LiIn2Te3I (space group Cm) by r²SCAN+rVV10 => lowest optical phonon frequency 25 cm⁻¹, highest phonon frequency at Γ with the non-analytical term correction 338 cm⁻¹